Calculated properties

Al2SiS2 (R3m)
functional: r2SCAN+D4
unit cell volume (hexagonal axes): 650.7 Å³
number of formula units Z: 6
volume per atom: 21.69 Å³

KNi2CoO6 (No. 8)
functional: r2SCAN+rVV10
unit cell volume: 252.8 Å³
number of atoms in the cell: 20